First-principles data

C₁₀H₄F₂O₂Se (space group Pnma)
functional: r2SCAN+rVV10
unit cell volume (Z = 4): 853.4 Å³

Ge₄PbSiSn₂ (space group Pm)
functional: DFT-r2SCAN
conventional cell volume (Z = 1): 219.9 Å³
volume per atom: 27.49 Å³

AlAsIn₅P₇ (space group R3m)
functional: DFT-r2SCAN
conventional cell volume (hexagonal axes): 1028 Å³
number of formula units Z: 3

C₁₄H₁₉NO₄S (space group P2₁)
functional: r2SCAN+rVV10
volume of the conventional unit cell (Z = 2): 683.3 Å³
volume per atom: 8.760 Å³

K2Tl2SnBr6 (space group C2/m)
functional: r2SCAN+rVV10
volume of the unit cell (Z = 2): 807.8 Å³
volume per atom: 36.72 Å³

Al₃GaRh₄ (space group P4/mmm)
functional: DFT-PBEsol
unit cell volume: 105.5 Å³
number of formula units Z: 1

Cu₃Sn₄ (space group C2/m)
functional: PET-OMat-S (machine-learned potential)
cell volume V (Z = 2): 282.6 Å³
volume per atom: 20.18 Å³

Ag₇O₁₂V₅ (space group C2)
functional: PBE+U
unit cell volume (48 atoms): 591.4 Å³

SeTe₃Zn₄ (space group P3m1)
functional: RPBE
unit cell volume: 243.8 Å³
number of formula units Z: 1

AsCd₂Ge₂P₃ (space group C2)
functional: r2SCAN+rVV10
unit cell volume (16 atoms): 365.7 Å³

MgO₈Sc₄Zn (space group F4̄3m)
functional: DFT-PBEsol
cell volume: 660.1 Å³
number of atoms in the cell: 56

Sc2O (space group P63mc)
functional: r2SCAN+D3(BJ)-ATM
cell volume: 92.38 Å³
number of formula units Z: 2
volume per atom: 15.40 Å³

Mn₆N₂NiPd (space group P4/mmm)
functional: DFT-r2SCAN
unit cell volume: 121.4 Å³
number of atoms in the cell: 10

AuPd₂Ti₂ (space group Cmcm)
functional: DFT-PBEsol
unit cell volume (Z = 4): 310.8 Å³

As₂HfRh₂Zr (space group P4̄m2)
functional: DFT-r2SCAN
cell volume V: 111.2 Å³
number of atoms in the cell: 6
volume per atom: 18.53 Å³

MgPuRh₂ (space group Fm3̄m)
functional: DFT-r2SCAN
conventional cell volume (16 atoms): 284.0 Å³